Calculated properties

r²SCAN+rVV10 predicts that trigonal manganese nickel gallium antimonide MnNiGaSb [P3m1] has a crystallographic density Dx of 7.38 g/cm3, an E_coh of 3.77 eV atom⁻¹ and a DOS at the Fermi level of 0.285 per eV per atom.